Simulation summary

r2SCAN meta-GGA predicts that U2IrGe2 in C2/m has a cell volume of 422.8 Å³, a number of atoms in the cell of 20 and a volume per atom of 21.14 Å³.